Computed values

compound	symmetry	system	functional	mean density of states in a window of roughly ±0.2 eV centred on EF [states/eV per atom]
(11-20)-oriented AuSnBi surface	P3m1	d_slab = 4.2 Å	HSE06	0.528